With r2SCAN meta-GGA, we obtain for ZnCd2 in #225 a λ of 0.424 and an electronic MFP λ_e (T = 300 K) of 15.94 nm.